First-principles data

Task: estimate the DFT (r2SCAN) result for the (0 1 0) facet of orthorhombic lanthanum osmium boride LaOs2B2 (Fddd) (terminated by B over LaOs2).
Answer: E_surf 2.11 J m⁻²

Q: What does DFT (r2SCAN) give for 6H-BaTcO3 (P63/mmc) (at 600 K)?
A: The lattice thermal conductivity along the a axis within a single 100 nm grain is 2.4 W m⁻¹ K⁻¹, the grain-interior phonon thermal conductivity parallel to b at 100 nm grain size is 2.4 W m⁻¹ K⁻¹ and the intragrain lattice thermal conductivity along c for a grain size of 100 nm is 2.2 W m⁻¹ K⁻¹.

Q: What does rev-vdW-DF2 give for Sn2In2Te5 (P3m1) (P3m1 order with 21% unlike pairs)?
A: The D(E) averaged from about 0.4 eV below to about 0.4 eV above EF is 0.406 states/eV per atom and the total energy with respect to the P-3m1 configuration with 29% unlike-atom pairs is -3.111 meV per atom.

Task: estimate the DFT (r2SCAN) result for rhombohedral CsZr2As3O12 (R-3c) (temp. 300 K).
Answer: 3rd-order/2nd-order force ratio in percent for thermal displacements with classical statistics 15

Q: What does HSE06 with spin–orbit coupling give for holes in rhombohedral tin oxide Sn2O3 (R-3)?
A: The peak relaxation-time-normalized power factor at 600 K with S at least 100 μV K⁻¹ in absolute value is 9.5 ×10¹⁰ W/(m K² s) and the peak relaxation-time-normalized power factor at 900 K with S at least 100 μV K⁻¹ in absolute value is 24 ×10¹⁰ W/(m K² s).

Task: estimate the EAM (force field) result for monoclinic Co-Al-Ni compound Co2AlNi2 (C2/m) (remark: without LO-TO splitting).
Answer: highest optical phonon frequency at Γ 325 cm⁻¹

Task: estimate the r²SCAN+rVV10 result for NaAu(CN3S2)2·3H2O (P-1).
Answer: number of 2p electrons per nitrogen atom in filled states 3.2, band center ε_2p − E_VBM of occupied N states -4.85 eV, number of 1s electrons per hydrogen atom in filled states 0.4, band center ε_1s − E_VBM of occupied H states -7.87 eV, number of 3p electrons per sulfur atom in filled states 3.9 and band center ε_3p − E_VBM of occupied S states -3.49 eV

Task: estimate the DFT (r2SCAN) result for rhombohedral Sc-Ru-Zn compound Sc2Ru3Zn (R-3m).
Answer: product of resistivity and electron mean free path along the least favourable axis 15.0 ×10⁻¹⁶ Ω m² and transport spin polarization -16 %

Task: estimate the PBEsol+D3(BJ) result for the (1 0 0) facet of tetragonal Li-Sr-Bi compound LiSrBi (P4/nmm) (slab thickness = 9.6 Å).
Answer: surface electron affinity (EA) 2.97 eV

Q: What does rMS-RPBEl give for orthorhombic Sc-Pt-Pd-Cu compound ScPtPdCu (Pmmm)?
A: The calculated band gap Eg is 0.00 eV.

Q: What does r²SCAN with HSE06 band edges give for H(i) in delafossite CuLaO2 (remark: further charges may be stable)?
A: The (+1/0) thermodynamic transition level above the valence band edge is 1.98 eV, the (+1/0) thermodynamic transition level below the conduction band edge is 1.88 eV, the (0/-1) thermodynamic transition level above the valence band edge is 2.36 eV and the (0/-1) thermodynamic transition level below the conduction band edge is 1.51 eV.

Q: What does r²SCAN+rVV10 give for C17H16N2 (P-1)?
A: The compression modulus is 12 GPa.

Q: What does DFT (r2SCAN) give for monoclinic RbCuSe2O8 (C2/m)?
A: The EFG tensor eigenvalue Vzz for Rb is 5.58 ×10²¹ V/m², the ηQ(Rb) is 0.11, the magnitude of the Rb quadrupole coupling constant is 18.0 MHz, the highest ν_NQR(Rb) is 9.02 MHz, the EFG tensor eigenvalue Vzz for Cu is -14.6 ×10²¹ V/m² and the ηQ(Cu) is 0.02.

Q: What does DFT (r2SCAN) give for hexagonal lanthanum tin oxide La5Sn3O (P63/mcm) (remark: metallic, and in good metals electrons carry most of the heat)?
A: The B/G is 1.77, the longitudinal elastic wave velocity (vl) is 4.00 km s⁻¹, the shear wave velocity is 2.27 km s⁻¹, the mean sound speed is 2.53 km s⁻¹, the TD is 244 K and the minimum phonon thermal conductivity is 0.50 W m⁻¹ K⁻¹.

Q: What does r²SCAN+rVV10 give for monoclinic C14H11BrO2S (P21)?
A: The dNN(C–H) is 1.08 Å, the dNN(C–O) is 1.24 Å, the nearest-neighbour C–C distance is 1.35 Å, the dNN(C–S) is 1.70 Å and the dNN(C–Br) is 1.89 Å.

Q: What does r²SCAN+rVV10 give for trigonal lithium thallium neptunium chloride LiTlNpCl6 (P-31c)?
A: The local magnetic moment on Np is 2.86 Bohr magnetons.

Q: What does DFT (r2SCAN) give for orthorhombic barium lanthanum aluminum germanide BaLaAl2Ge (Cmcm)?
A: The reflectance at 450 nm is 44 %, the reflectance at 550 nm is 47 %, the reflectance at 633 nm is 45 % and the reflectance at 650 nm is 45 %.

Task: estimate the r²SCAN+rVV10 result for spinel MgLu2Se4 (remark: without LO-TO splitting).
Answer: highest optical phonon frequency at Γ 269 cm⁻¹

Q: What does DFT (r2SCAN) give for rhombohedral Ca-Mg-Al compound Ca2Mg2Al15 (R-3m)?
A: The Drude plasma energy ħΩ_p is 5.41 eV, the vF,rms is 7.35 ×10⁵ m/s, the ρ0λ product is 13.4 ×10⁻¹⁶ Ω m², the smallest intraband plasma frequency is 5.12 eV, the maximum Drude plasma frequency is 5.95 eV and the ρλ product along the best axis is 11.4 ×10⁻¹⁶ Ω m².

Task: estimate the r²SCAN+rVV10 result for orthorhombic SnGeF4 (Aem2).
Answer: compression modulus 20 GPa

Q: What does r²SCAN+rVV10 give for the (201) surface of BiGaTe (Pnma) (remark: may be polar)?
A: The E_surf is 0.54 J m⁻².

Q: What does DFT-PBEsol give for tetragonal Lu-Zr-Rh compound Lu2ZrRh (P4/mmm) (remark: without LO-TO splitting)?
A: The highest optical phonon frequency at Γ is 135 cm⁻¹.

Task: estimate the hybrid DFT (HSE06) result for the (110) surface of orthorhombic BeSiN2 (Pna21) (ending in BeN over BeN and SiN, from the bulk band edges).
Answer: surface electron affinity (EA) 1.77 eV

Q: What does r²SCAN+rVV10 give for monoclinic N2H8S2O8 (P21/c)?
A: The EFG tensor eigenvalue Vzz for N is 0.30 ×10²¹ V/m², the ηQ(N) is 0.67, the magnitude of the N quadrupole coupling constant is 0.147 MHz, the highest ν_NQR(N) is 0.135 MHz, the EFG tensor eigenvalue Vzz for S is 7.59 ×10²¹ V/m² and the ηQ(S) is 0.17.